At the r2SCAN level, Y₄SiTe₄ (I4/m) (face: (0 0 1)) shows an area-weighted mean surface energy from the Wulff construction of 0.48 J/m², a dominant facet family's share of the equilibrium crystal shape (ECS) area of 40 %, a degree of flatness of the equilibrium particle shape of 1.6, an equilibrium crystal shape (ECS) elongation of 1, an ECS sphericity of 0.87 and a 5 nm particle formation energy of -1.240 eV atom⁻¹.
At the r2SCAN+rVV10 level, Cs₂HfO₃ (Cmce) shows an area-weighted mean surface energy from the Wulff construction of 0.38 J/m², a dominant facet family's share of the equilibrium crystal shape (ECS) area of 50 %, a degree of flatness of the equilibrium particle shape of 1.38, an equilibrium crystal shape (ECS) elongation of 2.24, an ECS sphericity of 0.75 and a 5 nm particle formation energy of -2.572 eV atom⁻¹.
According to r2SCAN, Y₃Pd₂₀Si₆ (Fm3̄m) has an area-weighted mean surface energy from the Wulff construction of 1.56 J/m², a degree of flatness of the equilibrium particle shape of 1, an equilibrium crystal shape (ECS) elongation of 1, an ECS sphericity of 0.96 and a 5 nm particle formation energy of -0.642 eV atom⁻¹.